DFT results

Within r2SCAN+rVV10, Li2Ba2ThS5 [C2/m, no. 12] is found to have an electron effective mass m* of 0.62 m₀. Cs2SiSe4 [C2/m, no. 12] was studied in r2SCAN+rVV10, where its electron effective mass m* equals 2.10 m₀.